DFT results

[r2SCAN+rVV10 with HSE06 band edges] Bi2 Mg1 Se4 (R-3m, No. 166), H_i defect, optimal growth conditions for forming the defect: formation energy with Fermi level in mid gap = 1.46 eV
[r2SCAN+rVV10 with HSE06 band edges] antiperovskite Sr3SnO (Pm-3m), Sr vacancy, in the growth that favours it most: formation energy with Fermi level in mid gap = 0.39 eV
[r2SCAN with HSE06 band edges] lanthanum borogermanate (P31, No. 144), v_La defect, optimal growth conditions for forming the defect (remark: further charges may be stable): formation energy with Fermi level in mid gap = 2.39 eV
[r2SCAN with HSE06 band edges] Ba4 Nb2 O12 Te1 (R3m, No. 160), O_i defect, optimal growth conditions for forming the defect (remark: further charges may be stable): formation energy with Fermi level in mid gap = 2.50 eV
[r2SCAN+rVV10 with HSE06 band edges] O1 Te1 Zr1 (P4/nmm, No. 129), Al_Zr defect, optimal growth conditions for forming the defect: formation energy with Fermi level in mid gap = 1.70 eV
[r2SCAN with HSE06 band edges] NaLi3SiO4 (I41/a), Fe on Li's site, site 16f at 0.0 0.39 0.32, in the growth that favours it most: formation energy with Fermi level in mid gap = 1.03 eV
[r2SCAN with HSE06 band edges] Dy1 P1 S4 (I41/acd, No. 142), v_Dy defect, 8a position (0, 0.25, 0.38), optimal growth conditions for forming this defect (remark: further charges may be stable): formation energy with Fermi level in mid gap = 1.45 eV
[r2SCAN with HSE06 band edges] Cu6 Se8 Sn1 W1 (F-43m, No. 216), H_i defect, optimal growth conditions for forming the defect: formation energy with Fermi level in mid gap = 1.39 eV
[r2SCAN with HSE06 band edges] Ag1 Al1 Se4 Zn2 (I-42m, No. 121), v_Al defect, optimal growth conditions for forming the defect (remark: further charges may be stable): formation energy with Fermi level in mid gap = 1.75 eV
[r2SCAN with HSE06 band edges] Ag2BiSbSe4 (Imma), Ag on Bi's site, in the growth that favours it most (remark: further charges may be stable): formation energy with Fermi level in mid gap = -0.55 eV
[r2SCAN+rVV10 with HSE06 band edges] cesium tetrathioarsenate (Pnma, No. 62), N_S defect, 4c site (0.21, 0.25, 0.75), most favorable growth conditions for this defect: formation energy with Fermi level in mid gap = 3.06 eV
[r2SCAN with HSE06 band edges] lanthanum copper oxyselenide (P4/nmm, No. 129), F_O defect, optimal growth conditions for forming the defect (remark: further charges may be stable): formation energy with Fermi level in mid gap = 0.78 eV